Simulation summary

## C20H10Br2O5 [Cc]
r²SCAN+rVV10 results
E_form: -0.06 eV/atom

## cubic FeHfRuSc [#216]
r2SCAN results
Re εr at 633 nm wavelength: 5.3
imaginary dielectric function ε2(633 nm): 21

## monoclinic AlBInP3 [#8]
r2SCAN results
polycrystalline longitudinal sound velocity: 6.939 km/s
transverse elastic wave velocity in the polycrystal: 4.040 km/s
Debye temperature ΘD from the average sound velocity: 503.5 K

## ZnCrSnF6 [Cc]
r²SCAN+U shifted to the HSE06 gap results
direct absorption edge (α = 1 μm⁻¹): 4.09 eV
calculated absorption onset relative to the band gap: 0.23 eV
direct absorption edge (α = 10 μm⁻¹): 5.93 eV
α at 589 nm (direct transitions only): 0.00 per μm
theoretical maximum power conversion efficiency of a 0.5 μm thick solar cell from direct absorption: 0.0 %

## rhombohedral AuBaZn2 [#160]
r2SCAN results
room-temperature resistivity: 32.8 uOhm cm

## trigonal CaHf8S16 [#164]
r²SCAN+rVV10 results
NN Hf–S separation: 2.50 Å
NN Ca–S separation: 2.81 Å

## cubic BaCaMoO6Sr [#216]
r²SCAN shifted to the HSE06 gap results
direct absorption edge (α = 10 μm⁻¹): 4.02 eV
α at 589 nm (direct transitions only): 0.00 per μm
theoretical maximum power conversion efficiency of a 0.5 μm thick solar cell from direct absorption: 0.4 %

## orthorhombic Pt3Sr7 [#62]
r2SCAN results
E_form: -0.66 eV/atom

## orthorhombic CrIr2Ti3 [#65]
r2SCAN results
mean Ti Bader volume: 9.3 Å^3
mean Cr Bader volume: 14.6 Å^3
mean Ir Bader volume: 21.8 Å^3

## Cu3Zn [P-6m2]
r2SCAN results
E_form: -0.03 eV/atom
observed: Cu3Zn (phase not stated): formation enthalpy = -30.1 kJ/mol (298 K)

## enargite AsCu3S4, missing arsenic atom, defect formation energy minimized over growth conditions
r²SCAN with HSE06 band edges results
remark: further charges may be stable
formation energy in the +1 charge state with the Fermi level at the valence band maximum: 1.03 eV
formation energy in the -1 charge state with the Fermi level at the valence band maximum: 2.62 eV
formation energy in the -2 charge state with the Fermi level at the valence band maximum: 3.82 eV
formation energy in the -3 charge state with the Fermi level at the valence band maximum: 4.86 eV

## LiSrCuF6 [P312], +2.25% uniaxial strain along [1-100]
SevenNet-0 (machine-learned potential) results
remark: without LO-TO splitting
highest Γ-point phonon frequency: 436 1/cm

## monoclinic LuNbO4 [#13], missing oxygen atom, 4g site at (0.26, 0.44, 0.98), under growth conditions most favorable to the defect
r²SCAN with HSE06 band edges results
remark: further charges may be stable
formation energy in the +2 charge state with the Fermi level at the valence band maximum: -5.64 eV
formation energy in the +1 charge state with the Fermi level at the valence band maximum: -2.07 eV
formation energy in the 0 charge state with the Fermi level at the valence band maximum: 1.58 eV

## rhombohedral SSeSr2 [#166]
r²SCAN+rVV10 and r²SCAN results
frequency of the strongest IR mode: 185 1/cm
highest infrared intensity among the vibrational modes: 556 km/mol
total integrated IR intensity: 1097 km/mol
maximum polar-mode LO frequency ωLO: 269 1/cm

## rhombohedral Ba4CeMn3O12 [#166]
r²SCAN+U results
E_above_hull: 0.0 meV per atom
volumetric mass density: 6.19 g/cm3

## monoclinic MoTe8Ti2Zr [#10]
LDA results
magnetic moment: 0.00 μ_B/atom

## orthorhombic InMnSe5Sn2 [#36]
r²SCAN+rVV10 results
DOS at the Fermi level: 0.15 per eV per atom

## tetragonal Al4PdSi3Sr2 [#115]
r2SCAN results
interband part of Im ε(ω) at a photon energy of 3 eV: 16
interband part of Im ε(ω) at a photon energy of 5 eV: 7.8

## monoclinic HfNNiO [#11]
HSE06 results
calculated Eg (direct): 1.26 eV

## monoclinic B4N3P [#6]
r2SCAN results
mean radius of the first coordination shell around the boron site: 1.638 Å

## Li3ScCd4 [P4/mmm]
r2SCAN results
mean Li Bader volume: 3.7 Å^3
mean Sc Bader volume: 13.7 Å^3
mean Cd Bader volume: 31.5 Å^3

## Lu2Si2O7 [P21/c], (010) surface, ending in O over O and Lu
r2SCAN results
perpendicular relaxation of the outermost oxygen atoms away from the slab's central plane: -0.01 Å

## monoclinic Na2PmTe4Y [#10]
r²SCAN+rVV10 shifted to the HSE06 gap results
long-wavelength limit of the optical refractive index n∞: 2.63
optical permittivity ε_opt: 6.91
refractive index n (λ = 589 nm): 3.00
static electronic birefringence: 0.169
Δn at 589 nm: 0.319
direct absorption edge (α = 1 μm⁻¹): 2.74 eV

## tetragonal AgLaSc2 [#99]
r2SCAN results
C11: 86.9 GPa
C12: 22.9 GPa
C13: 46.3 GPa
C33: 73.5 GPa
C44: 33.0 GPa
C66: 34.3 GPa

## trigonal Au5CuSn6 [#162]
MACE-MPA-0 (machine-learned potential) results
K0: 74 GPa

## A15-type GeV3
vdW-DF-cx results
K0: 200 GPa
observed: bulk modulus = 176.7 GPa (A15, 4 K, adiabatic)

## VRhPt4 [Cmc21]
r2SCAN results
mean Bader effective charge QB of V: 1.42 e
mean Bader effective charge QB of Rh: -0.05 e
mean Bader effective charge QB of Pt: -0.34 e

## cubic Cd8SeTe7 [#216]
r²SCAN+rVV10 results
CBM effective mass: 0.11 mₑ

## hexagonal AsCCr2 [#194], double counting: fixed, bands: pbesol, kelvin: 600
PBEsol+DMFT at 600 K with a fixed double counting results
minimum of the magnetic-ion character at the VBM and at the CBM (DMFT, 0 if gapless or if the gap is set by a wide band): 0.00 %

## tetragonal Nb5S2 [#139]
r²SCAN+rVV10 results
plasma energy: 3.85 eV
vF,rms: 3.67 ×10⁵ m/s
resistivity–mean free path product (ρλ): 15.6 ×10⁻¹⁶ Ω m²
minimum plasma frequency: 2.75 eV
max. plasma freq.: 4.30 eV
best-axis ρλ: 12.8 ×10⁻¹⁶ Ω m²

## monoclinic Cl4Gd4Os [#15]
HSE06 results
calculated Eg (direct): 1.11 eV
calculated E_gap with SO coupling: 1.02 eV

## tetragonal GaPd4Si3Y2 [#115]
r2SCAN results
C11: 200 GPa
C12: 86.2 GPa
C13: 120 GPa
C33: 194 GPa
C44: 56.7 GPa
C66: 37.7 GPa